Simulation summary

At the r²SCAN level, tetragonal RuRh$_{8}$ (space group I4/mmm) shows a formation energy of 0.0 eV per atom.